Calculated properties

| formula | space group | case | theory | result |
|---|---|---|---|---|
| C10H11N3O | Cc | - | r2SCAN+rVV10 | C46 3.5 GPa |
| ε-InSe | - | +0.5% uniaxial strain parallel to [11-20] | LDA | lowest Γ-point phonon frequency excluding acoustic modes (imaginary reported as negative) 18.05 cm⁻¹ |
| Rh2AuZn2 | Pmma | - | r2SCAN | density 12.41 g cm⁻³; energy relative to competing phases 53 meV atom⁻¹; crystal binding energy relative to isolated atoms 3.73 eV atom⁻¹; DOS at the Fermi level 0.45 per eV per atom |
| CdI2-type MgI2 | - | - | r2SCAN+rVV10 | bulk modulus 18 GPa |